1. F₃MnNa in Pnma, #62: RPBE E_form -2.49 eV atom⁻¹
2. TiO in P-62m: DFT-r2SCAN E_form -2.80 eV atom⁻¹; vs experiment: TiO (cubic, Fm-3m): formation enthalpy = -519.7 kJ/mol (298 K)
3. As₂PRb₆Tl₃ in C2, #5: DFT-r2SCAN E_form -0.38 eV atom⁻¹
4. Cs3InBr4 in I4/mmm: DFT-PBEsol E_form -1.58 eV atom⁻¹
5. Bi2TeSe6 in P21: r2SCAN+rVV10 E_form -0.23 eV atom⁻¹
6. K2Pa2Se5 in Cmce: r2SCAN+rVV10 E_form -1.65 eV atom⁻¹
7. Sc3BeB3S in P3m1: DFT-r2SCAN E_form -0.97 eV atom⁻¹
8. AuNbTi in P4/nmm, #129: TM E_form -0.28 eV atom⁻¹